Simulation summary

## Sr₅Ga₆O₁₄ (P2₁/c), antisite Ga on the Sr sublattice, site 4e at 0.16 0.09 0.47
r2SCAN with HSE06 band edges results
zero phonon line (hole capture at charge 0): 2.96 eV
relaxation energy (hole capture at charge 0): 1.45 eV
mean phonon energy (hole capture at charge 0): 47 meV
emission width at 300 K (hole capture at charge 0): 0.72 eV

## Hf₅Ga₃ contact to GaN(0001̄)
r²SCAN results
interface energy: -0.72 J/m²

## PtSbSe₄ (C2/m)
r2SCAN+rVV10 results
states at Fermi level with spin-orbit coupling: 0.58 per eV per atom

## La₄As₂PSe (P2/m)
r2SCAN+rVV10 results
mean interband ε2 from 800 to 2500 nm: 0.55

## NbCo₃S₄ (P4̄3m)
MACE-MPA-0 (machine-learned potential) results
remark: not the ground state
formation energy: -0.47 eV per atom

## Hf₂NbBi (P4/mmm)
r²SCAN results
quadrupole coupling size (Nb): 109 MHz
highest NQR line (Nb): 18.2 MHz
field gradient Vzz (Bi): 15.9 ×10²¹ V/m²
field gradient's asymmetry (Bi): 0.00
quadrupole coupling size (Bi): 163 MHz
highest NQR line (Bi): 27.1 MHz

## CaTiGeO₅ (C2/c)
r²SCAN results
gap slope with pressure: 25.0 meV/GPa
calculated gap slope with log volume: -2.95 eV
calculated least direct gap slope with log volume: -0.98 eV
hydrostatic bulk modulus: 118 GPa

## ZrVPt₆ (P4/mmm), neutral vacant Pt site (next to 8 Pt, 2 V and 2 Zr), 32-atom cell
r²SCAN results
density of states within about 0.4 eV of the Fermi level: 0.575 states/eV per atom
spin polarisation near the Fermi level: 46.24 %
net spin moment of the cell: 6.397 μB
largest spin moment on one atom: 1.853 μB

## CaTiSi2O7 (C2), holes
HSE06 + SOC results
highest power factor over relaxation time (300 K): 11 ×10¹⁰ W/(m K² s)
highest power factor over relaxation time (600 K): 19 ×10¹⁰ W/(m K² s)
highest power factor over relaxation time (900 K): 21 ×10¹⁰ W/(m K² s)

## Hf₂MoIn (Fm3̄m)
r²SCAN results
volume: 19.7 Å³ per atom

## Li2SrSiO4 (I-42m)
r²SCAN results
hole mass (in the ab plane): 3.1 m_e
hole mass (along c): 3.2 m_e

## GdCo3 (R-3m)
r²SCAN results
volume: 14.9 Å³ per atom